First-principles data

When Ga2RuY (space group #62) is calculated with GGA-PBEsol, the lowest optical phonon frequency ω_opt(Γ) is 68 cm^-1, the highest zone-centre vibrational wavenumber excluding the longitudinal-optical (LO) shift is 277 cm^-1 and the vibrational frequency of yttrium moving in phase with its own copies is 134.5 cm^-1.